Simulation summary

## hexagonal Al$_{2}$ZnGeO$_{6}$ (space group P$\bar{6}$m2)
r2SCAN+D3(BJ) results
unit-cell volume: 102.5 Å³
number of atoms in the cell: 10

## natalyite (VNaSi$_{2}$O$_{6}$)
revPBE results
unit-cell volume (40 atoms): 452.0 Å³
volume per atom: 11.30 Å³

## tetragonal RuBa$_{2}$O$_{5}$ (space group P4/mmm)
r²SCAN results
unit-cell volume: 133.1 Å³
number of formula units Z: 1

## tetragonal AuMoTiHf (space group P4mm)
r²SCAN results
unit-cell volume: 70.04 Å³
number of atoms in the cell: 4

## orthorhombic GaAuS$_{2}$ (space group Ibam)
r2SCAN+rVV10 results
unit-cell volume: 343.5 Å³
number of formula units Z: 4
volume per atom: 21.47 Å³

## rock-salt InN
rev-vdW-DF2 results
unit-cell volume: 102.7 Å³
number of formula units Z: 4

## RhSn (space group P213)
r²SCAN results
unit-cell volume (8 atoms): 137.4 Å³

## fcc Au
GGA-PBE results
unit-cell volume: 72.62 Å³
number of atoms in the cell: 4

## Ti2Ta3Hf3 (space group Immm)
GGA-PBEsol results
unit-cell volume: 298.3 Å³
number of formula units Z: 2

## orthorhombic PbSi$_{3}$CGe$_{3}$ (space group Amm2)
PET-OMAD-S (machine-learned potential) results
unit-cell volume: 302.4 Å³
number of formula units Z: 2

## trigonal Sb$_{4}$Ga$_{3}$AlN$_{8}$ (space group P3m1)
PET-OMat-S (machine-learned potential) results
unit-cell volume: 258.8 Å³
number of formula units Z: 1

## Ge2Si7C (space group Imm2)
GGA-PBEsol results
unit-cell volume: 367.6 Å³
number of formula units Z: 2

## Zr2Ti3Ir (space group R-3m)
r²SCAN results
unit-cell volume (hexagonal axes, Z = 3): 329.8 Å³

## orthorhombic CoTiSi$_{4}$ (space group Amm2)
SevenNet-l3i5 (machine-learned potential) results
unit-cell volume (Z = 2): 159.9 Å³
volume per atom: 13.33 Å³

## rhombohedral Sn$_{4}$CuNi$_{2}$ (space group R$\bar{3}$m)
GGA-PBEsol results
unit-cell volume (hexagonal axes): 385.7 Å³
number of formula units Z: 3

## hexagonal NiSr$_{7}$Ge (space group P$\bar{6}$m2)
GGA-PBEsol results
unit-cell volume: 383.4 Å³
number of formula units Z: 1

## Ba2ZrPbO6 (space group P4/mmm)
MACE-MPA-0+D3(BJ) (machine-learned potential) results
unit-cell volume: 156.2 Å³
number of formula units Z: 1

## orthorhombic GaLiSeS (space group I2$_{1}$2$_{1}$2$_{1}$)
CHGNet 0.3.0 (machine-learned potential) results
unit-cell volume: 357.2 Å³
number of atoms in the cell: 16

## LaY2IrN (space group Cmcm)
r²SCAN results
unit-cell volume: 432.8 Å³
number of formula units Z: 4

## CoPdO$_{2}$ delafossite
MACE-MPA-0 (machine-learned potential) results
unit-cell volume (hexagonal axes, Z = 3): 131.9 Å³

## monoclinic Sc$_{2}$YCaSe$_{4}$ (space group P2/m)
r²SCAN results
unit-cell volume: 179.3 Å³
number of atoms in the cell: 8

## orthorhombic MgIn$_{2}$SiSn$_{2}$ (space group Ibam)
PET-OMat-S (machine-learned potential) results
remark: doubtful: it relaxed to a cell whose proportions differ from the given one's by over 8%
unit-cell volume (Z = 4): 632.1 Å³

## monoclinic KSi$_{2}$P$_{3}$ (space group C2/c)
BEEF-vdW results
unit-cell volume: 2218 Å³
number of atoms in the cell: 96
volume per atom: 23.10 Å³

## tetragonal AlZn$_{2}$AgSe$_{4}$ (space group I$\bar{4}$2m)
r2SCAN+rVV10 results
unit-cell volume (16 atoms): 373.8 Å³
volume per atom: 23.36 Å³